Crystal & Symmetry & Method & Result \\
\hline
Ba7Zr(BO3)6 & R-3 & DFT (r2SCAN) & NN B–O separation 1.37 Å; NN Zr–O separation 2.10 Å; NN Ba–O separation 2.61 Å \\
CdI2-type CoO$_2$ & - & r²SCAN+U+rVV10 & NN Co–O separation 1.87 Å \\
InZn$_{13}$ & Fm$\bar{3}$c, #226 & DFT (r2SCAN) & Zn–Zn nearest-neighbor distance 2.54 Å; NN Zn–In separation 3.52 Å \\
CaPt2Al & Pmmn & DFT (r2SCAN) & NN Pt–Al separation 2.53 Å; NN Ca–Pt separation 3.09 Å \\
Sr3Co4Ga4 & I-43m & DFT (r2SCAN) & NN Co–Ga separation 2.44 Å; NN Sr–Ga separation 3.13 Å \\
HfMnRuPt & F-43m & DFT (r2SCAN) & NN Hf–Pt separation 2.75 Å; NN Hf–Ru separation 2.75 Å; NN Mn–Ru separation 2.75 Å \\
InScO & R$\bar{3}$m, #166 & DFT (r2SCAN) & NN Sc–O separation 2.06 Å; In–In nearest-neighbor distance 3.09 Å \\
TiRuRh2 & P4/mmm & DFT (r2SCAN) & NN Ru–Rh separation 2.70 Å; NN Ti–Rh separation 2.70 Å \\
Sr2YPd4Sb3 & P-4m2 & DFT (r2SCAN) & NN Pd–Sb separation 2.64 Å; NN Y–Pd separation 2.82 Å; NN Sr–Sb separation 3.42 Å \\
Sn$_2$CdMgP$_4$ & I$\bar{4}$, #82 & r²SCAN+rVV10 & NN Sn–P separation 2.51 Å; NN Mg–P separation 2.53 Å; NN Cd–P separation 2.57 Å \\
AgNbP$_2$O$_8$ & C2/m, #12 & DFT (r2SCAN) & NN P–O separation 1.48 Å; NN Nb–O separation 1.94 Å; NN Ag–O separation 2.13 Å \\
PdAgSe$_2$ & R3m, #160 & DFT (r2SCAN) & NN Pd–Se separation 2.56 Å; NN Ag–Se separation 2.86 Å \\